BiS₃Sb (Pnma); r2SCAN+rVV10; rms displacement along one axis at 0 K (Bi): 0.039 Å; rms displacement along one axis at 0 K (Sb): 0.044 Å; rms displacement along one axis at 0 K (S): 0.057 Å
Ba₂Bi₂Ca (Cmc2₁); r2SCAN+rVV10; rms displacement along one axis at 0 K (Ba): 0.045 Å; rms displacement along one axis at 0 K (Ca): 0.055 Å; rms displacement along one axis at 0 K (Bi): 0.039 Å
κ-CoMo₄Zr₉; DFT (r2SCAN); rms displacement along one axis at 0 K (Zr): 0.038 Å; rms displacement along one axis at 0 K (Mo): 0.035 Å; rms displacement along one axis at 0 K (Co): 0.045 Å
Mg₂Te₃ (C2/c); r2SCAN+rVV10; rms displacement along one axis at 0 K (Mg): 0.067 Å; rms displacement along one axis at 0 K (Te): 0.043 Å
EuCrO4 (I41/amd); DFT (r2SCAN); rms displacement along one axis at 0 K (Eu): 0.034 Å; rms displacement along one axis at 0 K (Cr): 0.038 Å; rms displacement along one axis at 0 K (O): 0.064 Å
NaSr4B3N6 (Im-3m); DFT (r2SCAN); rms displacement along one axis at 0 K (Na): 0.058 Å; rms displacement along one axis at 0 K (Sr): 0.042 Å; rms displacement along one axis at 0 K (B): 0.059 Å; rms displacement along one axis at 0 K (N): 0.065 Å
CuTeSeCl (P21/c); r2SCAN+rVV10; rms displacement along one axis at 0 K (Cu): 0.055 Å; rms displacement along one axis at 0 K (Te): 0.042 Å; rms displacement along one axis at 0 K (Se): 0.046 Å; rms displacement along one axis at 0 K (Cl): 0.061 Å
MnSe₄Sn (P2/m); r2SCAN+rVV10; rms displacement along one axis at 0 K (Mn): 0.044 Å; rms displacement along one axis at 0 K (Sn): 0.040 Å; rms displacement along one axis at 0 K (Se): 0.044 Å